Calculated properties

| compound | symmetry | case | functional | r²SCAN+U Boltzmann transport lattice thermal conductivity κ$_{lat}$ along [001] at 300 K [W/(m·K)] |
|---|---|---|---|---|
| Cu$_{2}$AgLiO$_{4}$ | #12 | temperature: 300 | r2SCAN+U | 3.37 |